Calculations on rhombohedral Sb2SiTe4 in #166 with HSE06+D3 yield a volume of 28.1 Å³/atom.